At the DFT (r2SCAN) level, InTi3N2 in No. 194 shows a convex hull distance ΔE_hull of 19 meV atom⁻¹, a cohesive energy of the solid of 5.78 eV atom⁻¹, a density of states at the Fermi level of 0.54 per eV per atom, a γ_band of 7.68 mJ/(mol K²) and a density ρ of 6.25 g/cc.